Simulation summary

* TiMoGe [P4/nmm]: DFT (r2SCAN) conventional cell volume 92.52 Å³, number of atoms in the cell 6
* Cs2Eu2PAs [P4mm]: DFT (PBEsol) unit cell volume 215.5 Å³, number of formula units Z 1, volume per atom 35.91 Å³
* HfGe2SiO8 [C2]: DFT (PBEsol) volume of the conventional unit cell 407.2 Å³, number of atoms in the cell 24, volume per atom 16.96 Å³
* AlN [P-6m2]: rVV10 conventional cell volume 51.47 Å³, number of formula units Z 2
* CrCo2Ir [Ama2]: DFT (r2SCAN) unit cell volume (16 atoms) 196.0 Å³, volume per atom 12.25 Å³
* BAlN2 [P3m1]: PBE+D4 volume of the unit cell (Z = 1) 33.00 Å³, volume per atom 8.251 Å³
* Zr7P4O8 [P-1]: DFT (PBEsol) unit cell volume (19 atoms) 299.5 Å³
* V2MoO7 [Cm]: r2SCAN+U+rVV10 cell volume V (Z = 6) 715.8 Å³
* TaV2O6 [P4_2/mnm]: DFT (r2SCAN) conventional cell volume 189.5 Å³, number of formula units Z 2
* FeVO3 [Pna21]: r2SCAN+U volume of the unit cell 427.2 Å³, number of formula units Z 8, volume per atom 10.68 Å³
* Tl2Pt3S4 [P2/m]: r2SCAN+rVV10 unit cell volume 382.5 Å³, number of formula units Z 2
* MoO2(SeO3) [P2_1/c]: r2SCAN+rVV10 unit cell volume 423.6 Å³, number of formula units Z 4
* LiBiS2 [R-3m]: DFT (PBEsol) conventional cell volume (hexagonal axes, 12 atoms) 328.9 Å³
* Fe5Al2 [R-3m]: EAM (force field) unit-cell volume (hexagonal axes, Z = 3) 265.0 Å³
* HfTi5N6 [P-6m2]: DFT (PBE) unit cell volume 120.7 Å³, number of formula units Z 1
* Na5Pt3B [P-62m]: DFT (r2SCAN) volume of the unit cell (9 atoms) 152.1 Å³
* Sr4AuCu3 [Pmm2]: DFT (PBEsol) volume of the unit cell 219.8 Å³, number of atoms in the cell 8
* Pb3S2Se [P-3m1]: MACE-MPA-0 (machine-learned potential) unit cell volume 169.5 Å³, number of atoms in the cell 6
* BaSbAsP [Cm]: PET-OMAD-S (machine-learned potential) conventional cell volume (16 atoms) 457.9 Å³, volume per atom 28.62 Å³
* KLiBr3 [R-3c]: DFT (PBE) unit cell volume (hexagonal axes) 871.3 Å³, number of atoms in the cell 30
* Fr2KAlCl6 [Fm-3m]: PET-MAD-S 1.6 (machine-learned potential) conventional cell volume (Z = 4) 1220 Å³
* InGaAlP3 [P6_3mc]: PET-OMat-S (machine-learned potential) cell volume (12 atoms) 271.9 Å³
* BiSbSe3 [Pnma]: HSE06+D3 unit cell volume 520.6 Å³, number of formula units Z 4
* Ba2ZnSb2 [Ibam]: r2SCAN+rVV10 volume of the conventional unit cell (Z = 4) 710.0 Å³